First-principles data

Calculations on Lu3Ru2Pd (space group P4/mmm) with r2SCAN yield an interband ε2 (3 eV) of 10 and an interband ε2 (5 eV) of 11.
With r2SCAN, we obtain for YCoRuSi2 (yttrium cobalt ruthenium silicide) (space group I-4m2) an interband ε2 (3 eV) of 10 and an interband ε2 (5 eV) of 7.7.
Calculations on Hf2NbC3 (space group P-3m1) with r2SCAN yield an interband ε2 (3 eV) of 12 and an interband ε2 (5 eV) of 13.
Calculations on Na3Hg2 intermetallic (space group P42/mnm) with r2SCAN yield an interband ε2 (0.5 eV) of 103, an interband ε2 (0.75 eV) of 50, an interband ε2 (1 eV) of 26, an interband ε2 (1.25 eV) of 18, an interband ε2 (1.5 eV) of 9.8 and an interband ε2 (2 eV) of 5.3.
Calculations on Zr2Ta2Ru intermetallic (space group I4/mmm) with r2SCAN yield an interband ε2 (3 eV) of 18 and an interband ε2 (5 eV) of 12.
With r2SCAN, we obtain for Cu4Zn2Ge (copper zinc germanide) (space group Cmmm) an interband ε2 (0.5 eV) of 85, an interband ε2 (0.75 eV) of 54, an interband ε2 (1 eV) of 47, an interband ε2 (1.25 eV) of 32, an interband ε2 (1.5 eV) of 21 and an interband ε2 (2 eV) of 15.
Calculations on La2PdSn8 intermetallic (space group P4/mmm) with r2SCAN yield an interband ε2 (3 eV) of 14 and an interband ε2 (5 eV) of 6.0.
Calculations on Ge2IrTe2Se2 (space group C2/m) with r2SCAN+rVV10 yield an interband ε2 (0.5 eV) of 28, an interband ε2 (0.75 eV) of 17, an interband ε2 (1 eV) of 12, an interband ε2 (1.25 eV) of 4.5, an interband ε2 (1.5 eV) of 3.5 and an interband ε2 (2 eV) of 12.
Calculations on Nb2CoNi3 intermetallic (space group P63/mmc) with r2SCAN yield an interband ε2 (3 eV) of 19 and an interband ε2 (5 eV) of 8.3.
With r2SCAN, we obtain for Rh4Pt4In intermetallic (space group I4/mmm) an interband ε2 (0.5 eV) of 177, an interband ε2 (0.75 eV) of 88, an interband ε2 (1 eV) of 51, an interband ε2 (1.25 eV) of 37, an interband ε2 (1.5 eV) of 34 and an interband ε2 (2 eV) of 25.
With r2SCAN, we obtain for V2Mn3Ga3 intermetallic (space group Immm) an interband ε2 (3 eV) of 20 and an interband ε2 (5 eV) of 10.
Calculations on ZrIrCu2 intermetallic (space group I4/mmm) with r2SCAN yield an interband ε2 (3 eV) of 33 and an interband ε2 (5 eV) of 9.7.
With r2SCAN, we obtain for NbCoAuZn intermetallic (space group P4mm) an interband ε2 (3 eV) of 15 and an interband ε2 (5 eV) of 10.
With r2SCAN, we obtain for Mg5CuZn4 intermetallic (space group P4/mmm) an interband ε2 (3 eV) of 5.6 and an interband ε2 (5 eV) of 1.7.
With r2SCAN, we obtain for Fe3Al2Si (iron aluminum silicide) (space group P-3m1) an interband ε2 (0.5 eV) of 51, an interband ε2 (0.75 eV) of 32, an interband ε2 (1 eV) of 20, an interband ε2 (1.25 eV) of 18, an interband ε2 (1.5 eV) of 17 and an interband ε2 (2 eV) of 16.
Calculations on Sr2Pt2Zn3 (space group C2/m) with r2SCAN yield an interband ε2 (0.5 eV) of 49, an interband ε2 (0.75 eV) of 51, an interband ε2 (1 eV) of 48, an interband ε2 (1.25 eV) of 31, an interband ε2 (1.5 eV) of 18 and an interband ε2 (2 eV) of 10.
With r2SCAN, we obtain for Sc3Mg intermetallic (space group Immm) an interband ε2 (3 eV) of 6.9 and an interband ε2 (5 eV) of 4.5.
Calculations on Hf2FeNi intermetallic (space group P4/mmm) with r2SCAN yield an interband ε2 (3 eV) of 14 and an interband ε2 (5 eV) of 12.
With r2SCAN, we obtain for Au2 C1 Hf4 N1 (space group P-3m1) an interband ε2 (0.5 eV) of 63, an interband ε2 (0.75 eV) of 39, an interband ε2 (1 eV) of 38, an interband ε2 (1.25 eV) of 24, an interband ε2 (1.5 eV) of 20 and an interband ε2 (2 eV) of 14.
With r2SCAN, we obtain for ZrPd6Ag intermetallic (space group P4/mmm) an interband ε2 (3 eV) of 19 and an interband ε2 (5 eV) of 5.9.
Calculations on La2AgSb (lanthanum silver antimonide) (space group P4/mmm) with r2SCAN+rVV10 yield an interband ε2 (3 eV) of 12 and an interband ε2 (5 eV) of 7.3.
Calculations on ZrTiTe4 (space group P2/m) with r2SCAN+rVV10 yield an interband ε2 (0.5 eV) of 5.5, an interband ε2 (0.75 eV) of 17, an interband ε2 (1 eV) of 23, an interband ε2 (1.25 eV) of 24, an interband ε2 (1.5 eV) of 18 and an interband ε2 (2 eV) of 6.9.
Calculations on AlB2-type VB2 (space group P6/mmm) with r2SCAN yield an interband ε2 (3 eV) of 12 and an interband ε2 (5 eV) of 7.6.
Calculations on SrCuAu4Zn2 intermetallic (space group R-3m) with r2SCAN yield an interband ε2 (0.5 eV) of 36, an interband ε2 (0.75 eV) of 48, an interband ε2 (1 eV) of 39, an interband ε2 (1.25 eV) of 32, an interband ε2 (1.5 eV) of 28 and an interband ε2 (2 eV) of 16.